First-principles data

compound & space group & functional & result \\
\hline
Ga5Al2As3Sb4 & R3m & PBEsol & unit-cell volume (hexagonal axes, Z = 3) 1099 Å³ \\
Rb2Pb2S3 & C2/m & LDA & unit-cell volume 416.7 Å³; number of atoms in the cell 14; volume per atom 29.76 Å³ \\
copper thallium oxide (CuTlO2) & R-3m & r2SCAN & unit-cell volume (hexagonal axes) 183.1 Å³; number of formula units Z 3 \\
rubidium lithium ruthenium chloride (Rb2LiRuCl6) & P-3m1 & r2SCAN+rVV10 & unit-cell volume (10 atoms) 244.3 Å³ \\
Ca6Bi2NS & Fm-3m & r2SCAN+rVV10 & unit-cell volume (Z = 4) 1048 Å³ \\
Pd4Al3 intermetallic & Immm & PBEsol & unit-cell volume 202.1 Å³; number of formula units Z 2 \\
lithium nickel hydride (Li5Ni2H13) & P3m1 & r2SCAN & unit-cell volume 154.4 Å³; number of atoms in the cell 20; volume per atom 7.720 Å³ \\
Li3AgF5 & R-3c & r2SCAN & unit-cell volume (hexagonal axes) 564.8 Å³; number of formula units Z 6; volume per atom 10.46 Å³ \\
VO2 & Pbcn & PBEsol & unit-cell volume 114.3 Å³; number of formula units Z 4 \\
cesium potassium molybdenum bromide (Cs2KMoBr6) & Fm-3m & HSE06 & unit-cell volume 1521 Å³; number of formula units Z 4; volume per atom 38.02 Å³ \\
Cu & Fm-3m & GFN1-xTB (tight binding) & unit-cell volume (4 atoms) 55.87 Å³ \\
indium aluminum oxide (InAlO3) & Cm & MACE-MPA-0 (machine-learned potential) & unit-cell volume 235.9 Å³; number of atoms in the cell 20 \\
vacancy-ordered double perovskite Rb2WCl6 & Fm-3m & PET-MAD-S 1.6 (machine-learned potential) & unit-cell volume 972.9 Å³; number of atoms in the cell 36; volume per atom 27.03 Å³ \\
HfAl5 intermetallic & Cmmm & r2SCAN-L & unit-cell volume 197.8 Å³; number of atoms in the cell 12 \\
barium tantalum oxide (Ba5Ta4O15) & P-3m1 & AM05 & unit-cell volume (24 atoms) 341.3 Å³ \\
Hf2WAg intermetallic & P4/mmm & HSE06 & unit-cell volume 77.30 Å³; number of formula units Z 1 \\
Sn3Ge3As8 & R3 & SevenNet-l3i5 (machine-learned potential) & unit-cell volume (hexagonal axes) 1117 Å³; number of formula units Z 3; volume per atom 26.60 Å³ \\
Ta8Nb intermetallic & I4/mmm & MACE-MPA-0 (machine-learned potential) & unit-cell volume (Z = 2) 329.5 Å³ \\
Cd2SSe & P3m1 & PBEsol & unit-cell volume 211.9 Å³; number of formula units Z 2 \\
cobalt rhodium arsenide (CoRhAs2) & Pmn21 & optB88-vdW & unit-cell volume (Z = 2) 121.9 Å³; volume per atom 15.24 Å³ \\
copper zinc sulfide (CuZnS2) & P-4m2 & PBEsol & unit-cell volume (4 atoms) 71.89 Å³; volume per atom 17.97 Å³ \\
α-Ti & P63/mmc & r2SCAN & unit-cell volume (2 atoms) 34.61 Å³; volume per atom 17.31 Å³ \\
potassium tin arsenide (KSnAs) & P3m1 & r2SCAN & unit-cell volume (Z = 1) 95.59 Å³; volume per atom 31.86 Å³ \\
antifluorite Na2Se & Fm-3m & vdW-DF3-opt2 & unit-cell volume 311.4 Å³; number of formula units Z 4; volume per atom 25.95 Å³ \\
BaY2Si3O10 & P21/m & r2SCAN & unit-cell volume (32 atoms) 434.9 Å³ \\
gallium aluminum phosphide (GaAl2P3) & C2221 & PET-OMat-S (machine-learned potential) & unit-cell volume (24 atoms) 501.2 Å³ \\
cesium tin selenide (CsSn7Se14) & R-3 & r2SCAN+rVV10 & unit-cell volume (hexagonal axes, Z = 3) 2385 Å³ \\
In2BP3O12 & P63/m & PBEsol & unit-cell volume (36 atoms) 457.2 Å³ \\
indium gallium scandium nitride (In4Ga3ScN8) & Pm & PBE & unit-cell volume 228.1 Å³; number of formula units Z 1 \\
TaRh intermetallic & Pmma & PBEsol+SOC & unit-cell volume 184.6 Å³; number of atoms in the cell 12 \\
manganese iron fluoride (Mn2FeF6) & C2/m & r2SCAN+U & unit-cell volume 214.6 Å³; number of formula units Z 2 \\
Co12Ni intermetallic & R-3 & r2SCAN & unit-cell volume (hexagonal axes) 420.8 Å³; number of atoms in the cell 39 \\